First-principles data

Calculations on Ba3La4O9 (R3) with r2SCAN meta-GGA yield a volume of the conventional unit cell (hexagonal axes) of 947.1 Å³ and a number of formula units Z of 3.
Calculations on Ga2Ti (P6/mmm) with GGA-PBEsol yield a volume of the conventional unit cell of 45.78 Å³ and a number of atoms in the cell of 3.
With r2SCAN meta-GGA, we obtain for Pt3Rh (Pmmn) (remark: doubtful) a cell volume of 121.0 Å³ and a number of atoms in the cell of 8.
Calculations on KRhS2O8 (C2/m) with r2SCAN meta-GGA yield a cell volume V of 323.3 Å³, a number of formula units Z of 2 and a volume per atom of 13.47 Å³.
With r2SCAN meta-GGA, we obtain for BaRa (Cmcm) a unit-cell volume of 562.6 Å³ and a number of atoms in the cell of 8.
With PET-OMAD-S (machine-learned potential), we obtain for Al2PtTa (I4/mmm) a conventional cell volume of 125.8 Å³ and a number of formula units Z of 2.
With r2SCAN meta-GGA, we obtain for TiHfMg2O6 (R3) a unit-cell volume (hexagonal axes, 60 atoms) of 641.8 Å³.
With GGA-PBEsol, we obtain for Cr5V4 (C2/m) a unit-cell volume (18 atoms) of 212.8 Å³.
With r²SCAN+rVV10, we obtain for TaNb2Mo8 (C2/m) a volume of the conventional unit cell of 353.9 Å³ and a number of atoms in the cell of 22.
With PET-OMat-S (machine-learned potential), we obtain for B4NAsSb2 (R3m) a unit cell volume (hexagonal axes) of 346.7 Å³, a number of formula units Z of 3 and a volume per atom of 14.45 Å³.
Calculations on In2Ga6As2Bi3Sb3 (C2) with r2SCAN meta-GGA yield a volume of the unit cell of 956.0 Å³ and a number of formula units Z of 2.
With r²SCAN+D3(BJ), we obtain for InRhSc4 (P4/mmm) a cell volume V (6 atoms) of 125.0 Å³.
Calculations on CdLi4Ge2S7 (Cc) with r2SCAN meta-GGA yield a volume of the conventional unit cell of 1172 Å³ and a number of atoms in the cell of 56.
With GGA-PBEsol, we obtain for Zn3CdS3Se (P3m1) a volume of the unit cell of 170.1 Å³ and a number of formula units Z of 1.
With HSE06 hybrid DFT, we obtain for AlGa5N3Sb3 (Cm) a unit cell volume of 439.5 Å³ and a number of atoms in the cell of 24.
Calculations on TaTiN2 (Pmn21) with rMS-RPBEl yield a volume of the unit cell (Z = 2) of 101.8 Å³.
With r2SCAN meta-GGA, we obtain for Pt3C (Pnma) a cell volume V of 223.4 Å³ and a number of atoms in the cell of 16.
With r²SCAN+rVV10, we obtain for hexagonal cerous phosphate a conventional cell volume of 283.5 Å³ and a number of atoms in the cell of 18.
With GGA-PBE, we obtain for elpasolite NaCs2SbCl6 a unit cell volume (Z = 4) of 1317 Å³.
With MACE-MPA-0 (machine-learned potential), we obtain for Zn4Pd3NiAs4 (P-43m) a cell volume V of 206.6 Å³ and a number of atoms in the cell of 12.
Calculations on Ga3CuP2Se2 (P-4m2) with SG4 yield a conventional cell volume (8 atoms) of 165.5 Å³.
With rev-vdW-DF2, we obtain for Pd4Na8TeS7 (Pm) a volume of the unit cell (20 atoms) of 416.0 Å³ and a volume per atom of 20.80 Å³.
With PBE+U, we obtain for VBi2CoO6 (C2/c) a unit-cell volume of 505.6 Å³ and a number of formula units Z of 4.
Calculations on Al2MgSc (P4/mmm) with r²SCAN+rVV10 yield a conventional cell volume (4 atoms) of 74.08 Å³.
Calculations on Zn2CsBO3Cl2 (R32) with GGA-PBEsol yield a conventional cell volume (hexagonal axes) of 609.1 Å³ and a number of formula units Z of 3.
With r²SCAN+SOC, we obtain for Ca3Ag2Si (P4/mmm) a volume of the conventional unit cell of 145.1 Å³ and a number of formula units Z of 1.
With r2SCAN meta-GGA, we obtain for Mg3Sc9O2 (P-3m1) a cell volume V (14 atoms) of 277.6 Å³.
With GGA-PBEsol, we obtain for NbMo2Al8 (C2/m) a volume of the conventional unit cell (22 atoms) of 333.4 Å³ and a volume per atom of 15.15 Å³.
Calculations on indium monophosphide (P-6m2) with TPSS yield a unit-cell volume of 43.46 Å³ and a number of atoms in the cell of 2.
With r²SCAN+rVV10, we obtain for SnPdAg2 (Pm) a volume of the conventional unit cell of 140.1 Å³ and a number of atoms in the cell of 8.
Calculations on Ge4S7Se (R3m) with GGA-PBE yield a unit cell volume (hexagonal axes) of 743.5 Å³ and a number of formula units Z of 3.
With DFT-LDA, we obtain for Zn3Mg3GeSe8 (C2/m) a unit cell volume of 602.0 Å³ and a number of atoms in the cell of 30.